Computed values

At the HSE06+SOC level, GaAs/Al0.8125Ga0.1875As0.625P0.375 on GaAs0.9375P0.0625(001) shows a ΔEc (Al0.8125Ga0.1875As0.625P0.375 relative to GaAs) of 0.004 eV, a ΔEv (GaAs relative to Al0.8125Ga0.1875As0.625P0.375) of 0.624 eV, a computed energy gap of GaAs of 1.316 eV and a computed energy gap of Al0.8125Ga0.1875As0.625P0.375 of 1.944 eV.